First-principles data

SevenNet-l3i5 (machine-learned potential) gives AuTa6Sb (P-4m2) a conventional cell volume (16 atoms) of 294.7 Å³ and a volume per atom of 18.42 Å³.
HSE gives AgY2Li (P4/mmm) a conventional cell volume of 99.57 Å³ and a number of formula units Z of 1.
MACE-MPA-0 (machine-learned potential) gives Al2NiMo (Fm-3m) a conventional cell volume of 211.9 Å³, a number of formula units Z of 4 and a volume per atom of 13.24 Å³.
r2SCAN+rVV10 gives FrLi2Cl3 (Pbcn) a conventional cell volume (24 atoms) of 618.2 Å³.
GGA-PBEsol gives Co2YSi2 (I4/mmm) a conventional cell volume (Z = 2) of 142.1 Å³ and a volume per atom of 14.21 Å³.
r²SCAN predicts that AlGaOs (I4mm) has a conventional cell volume (Z = 2) of 83.19 Å³ and a volume per atom of 13.87 Å³.
r²SCAN gives RhNi4GdH7 (F-43m) a conventional cell volume of 409.2 Å³ and a number of atoms in the cell of 52.
DFT-LDA predicts that InCdBa2 (Fm-3m) has a conventional cell volume (Z = 4) of 548.0 Å³ and a volume per atom of 34.25 Å³.
r2SCAN+rVV10 gives HfBiS3Cl (Pnma) a conventional cell volume (24 atoms) of 623.0 Å³.
r2SCAN+D3(BJ) gives SnTiNb2S8 (P-1) a conventional cell volume of 248.7 Å³ and a number of formula units Z of 1.
optB86b-vdW gives ZnRh2Hf (Pmmm) a conventional cell volume (Z = 1) of 60.88 Å³.
r²SCAN predicts that AgIr (P-3m1) has a conventional cell volume of 1207 Å³, a number of formula units Z of 39 and a volume per atom of 15.48 Å³.